{"formula": "tetragonal Hf₃Pd₁₂Bi", "sg": "P4/mmm", "xc": "r²SCAN", "unscreened intraband plasma energy [eV]": 2.41, "minimum unscreened ħω_p over polarizations [eV]": 1.00, "solar energy absorption of an opaque layer [%]": 44, "visible light transmittance of a 10 nm film [%]": 12, "width of the hyperbolic region [eV]": 0.01, "average interband ε₂ between 800 and 2500 nm": 25}
{"formula": "tetragonal NbPt₈", "sg": "I4/mmm", "xc": "r²SCAN", "average QTAIM atomic volume of Nb [Å3]": 11.1, "average QTAIM atomic volume of Pt [Å3]": 16.0}
{"formula": "SrCu2GeS4", "sg": "C2", "xc": "r2SCAN + spin-orbit coupling", "valence-band spin splitting [meV]": 0.00, "coefficient α of the SOC-induced valence-band spin splitting [eV Å]": 0.05, "spin splitting of the conduction band [meV]": 0.00}
{"formula": "BeCd5Te6", "sg": "P3m1", "case": "+2.4% biaxial strain in the (11-20) plane", "xc": "HSE", "calculated energy gap [eV]": 1.39}
{"formula": "monoclinic HgIn₄Te₂Se", "sg": "P2/m", "xc": "r2SCAN+rVV10, from the Fermi surface", "average plasma frequency [eV]": 4.03}
{"formula": "tetragonal CoRu₂B₂(111) slab", "sg": "P4/mbm", "xc": "r²SCAN", "work function [eV]": 5.03}
{"formula": "tetragonal ordered Ge₀.₇₅Si₀.₂₅", "sg": "P4̄m2", "case": "neutral Ge vacancy, 1a position, fractional coordinates 0, 0, 0, germanium-rich environment", "xc": "r²SCAN", "formation energy without structural relaxation [eV]": 3.47, "change in total magnetic moment [μ_B]": 0.0}
{"formula": "monoclinic Cu₂Al₂TeSe₃(111̄) slab", "sg": "C2", "xc": "r²SCAN", "surface energy per unit area [J/m^2]": 0.42}
{"formula": "hexagonal Ta₃AlC₂", "sg": "P6₃/mmc", "xc": "r²SCAN", "CIE 1976 lightness": 82, "a*": -3, "b*": 3, "chroma in the CIE L*a*b* colour space": 5}
{"formula": "orthorhombic CsKPdCl₄", "sg": "Pmmm", "case": "+1.5% (001) biaxial strain", "xc": "GGA-PBEsol", "calculated energy gap [eV]": 1.66}
{"formula": "orthorhombic SrRhGa₄", "sg": "Cmcm", "xc": "r²SCAN", "worst-axis ρ_0λ [×10⁻¹⁶ Ω m²]": 21.8}
{"formula": "tetragonal NaBiWO₄(SeO₄)", "sg": "I4̄", "xc": "r²SCAN", "E_hull [meV atom⁻¹]": 0.0, "cohesive energy [eV per atom]": 4.68, "density ρ [g cm⁻³]": 6.61, "ΔE_f with SOC [eV per atom]": -1.583}
{"formula": "monoclinic HfSnSe₂Te₂", "sg": "C2/m", "xc": "rVV10", "d_min(Sn–first shell) [angstrom]": 2.921, "largest Sn–ligand distance in the first coordination shell [angstrom]": 3.019}
{"formula": "zinc-blende InP", "sg": "F-43m", "case": "Cd on In's site next to a vacancy of In", "xc": "HSE", "remark": "Cd_In–v_In(0) can rearrange into a lower defect; the host may rearrange around Cd_In–v_In(0); Cd_In–v_In can rearrange into a lower defect", "μ_spin(q = 0) [μ_B]": 0}
{"formula": "thortveitite-type Sc₂Si₂O₇", "case": "F atom occupying an O lattice site, 8j, frac. coords. 0.24 0.16 0.21", "xc": "r2SCAN with HSE06 band edges", "zero-phonon energy for hole capture at a centre of charge 0 [eV]": 5.15, "Franck-Condon shift d_FC for capture of a hole by a center of charge 0 [eV]": 1.08, "average vibrational quantum for hole capture by a center of charge 0 [meV]": 81, "S (Huang–Rhys, lower bound) for h⁺ capture at q = 0": 13.2, "classical activation barrier to radiationless hole capture at a centre of charge 0 [eV]": 3.87, "luminescence band maximum for radiative capture of a hole by the defect with charge 0 [eV]": 4.08}
{"formula": "trigonal GaGeO₃", "sg": "P3̄1m", "xc": "Boltzmann equation in r2SCAN", "coherence fraction κ_C/(κ_P + κ_C) at 300 K from r2SCAN BTE calculations [%]": 1.18, "lattice thermal conductivity anisotropy ratio κ_max/κ_min at 300 K (BTE, r2SCAN)": 2.01, "lattice thermal conductivity along the least conductive direction at 300 K (r2SCAN) [W/(m K)]": 21.6, "mean phonon Γ/ω at 300 K (r2SCAN BTE) [%]": 0.94, "orientation-averaged phonon thermal conductivity at 300 K from r²SCAN Boltzmann transport calculations [W/(m K)]": 36.20}